Within r²SCAN+DMFT at 600 K, paramagnetic, tetragonal Sc4TiN5 [I4/mmm] is found to have a correlation-induced mass enhancement calculated with DMFT of 1.09, an electronic specific heat coefficient γ per formula unit from dynamical mean-field theory of 3.7 mJ/(mol K²), an instantaneous local moment from dynamical mean-field theory of 1.341 μB, a long-time local moment from DMFT of 0.07 μB and a calculated paramagnetic-phase band gap from dynamical mean-field theory of 0.0 eV.
tetragonal Ba2NbO4 [I4/mmm] was studied in PBEsol+DMFT at 600 K, paramagnetic, where its correlation-induced mass enhancement calculated with DMFT equals 1.47, its electronic specific heat coefficient γ per formula unit from dynamical mean-field theory equals 13.5 mJ/(mol K²), its instantaneous local moment from dynamical mean-field theory equals 1.485 μB, its long-time local moment from DMFT equals 0.40 μB and its calculated paramagnetic-phase band gap from dynamical mean-field theory equals 0.0 eV.
monoclinic HfTa3N6 [P2_1/m] was studied in PBEsol+DMFT at 600 K, paramagnetic, where its correlation-induced mass enhancement calculated with DMFT equals 1.05, its electronic specific heat coefficient γ per formula unit from dynamical mean-field theory equals 5.5 mJ/(mol K²), its instantaneous local moment from dynamical mean-field theory equals 1.445 μB, its long-time local moment from DMFT equals 0.06 μB and its calculated paramagnetic-phase band gap from dynamical mean-field theory equals 0.0 eV.
orthorhombic Ti2ZnN [Cmcm] was studied in r²SCAN+DMFT at 600 K, paramagnetic, where its correlation-induced mass enhancement calculated with DMFT equals 1.18, its electronic specific heat coefficient γ per formula unit from dynamical mean-field theory equals 5.5 mJ/(mol K²), its instantaneous local moment from dynamical mean-field theory equals 1.62 μB, its long-time local moment from DMFT equals 0.13 μB and its calculated paramagnetic-phase band gap from dynamical mean-field theory equals 0.0 eV.